Computed values

According to r²SCAN+U, monoclinic lithium nickel iron oxide Li5Ni4FeO10 (C2/m) has a CBM effective mass of 2.00 m₀.

At the r²SCAN+U+rVV10 level, ScCrCl6 (C2) shows a CBM effective mass of 6.60 m₀.

At the PBEsol level, tetragonal magnesium mercury zinc selenide Mg2HgZnSe4 (P-4m2) shows a CBM effective mass of 0.11 m₀.

According to r²SCAN+U+rVV10, PbCdMn2Br8 (P2/m) has a CBM effective mass of 0.81 m₀.

At the r2SCAN level, Ba2SrHgO4 (P2/m) shows a CBM effective mass of 0.39 m₀.

According to r²SCAN+U+rVV10, trigonal thallium iron chloride Tl3Fe2Cl9 (P-3m1) has a CBM effective mass of 5.80 m₀.

At the rVV10 level, C8H6S2 (P21/c) (+1.5% uniaxial strain along [001], other dimensions held) shows a CBM effective mass of 2.75 m₀.

According to r²SCAN+rVV10, RbErGeBr6 (P312) has a CBM effective mass of 1.30 m₀.

According to r²SCAN+rVV10, monoclinic rubidium lithium lead oxide RbLiPbO2 (C2/m) has a CBM effective mass of 1.10 m₀.

According to MS1, tetragonal NbAsO5 (P4/nmm) has a CBM effective mass of 0.49 m₀.

At the r2SCAN level, V3Sb(PO4)6 (P1) shows a CBM effective mass of 27.00 m₀.

According to r²SCAN+rVV10, monoclinic Sr2HgO2At2 (C2/m) has a CBM effective mass of 0.33 m₀.

According to r2SCAN, orthorhombic MgZn2S2Te (Imm2) has a CBM effective mass of 0.20 m₀.

At the PBEsol level, monoclinic magnesium zinc mercury telluride MgZn3Hg2Te6 (C2) ((001) plane strained biaxially by -1.6%) shows a CBM effective mass of 0.06 m₀.

At the r2SCAN level, triclinic Rb3Ag(PO4)2 (P-1) shows a CBM effective mass of 14.00 m₀.

At the r2SCAN level, cubic cesium vanadium chloride CsVCl6 (F-43m) (remark: doubtful) shows a CBM effective mass of 2.78 m₀.